With r2SCAN shifted to the HSE06 gap, we obtain for monoclinic RuMgLi2O4 (P2/m) a refractive index at long wavelengths of 2.13, an electronic permittivity of 4.55, a refractive index at 589 nm of 2.23, a birefringence at long wavelengths of 0.249, a birefringence at 589 nm of 0.293 and an onset of direct absorption at 1 per μm of 2.87 eV.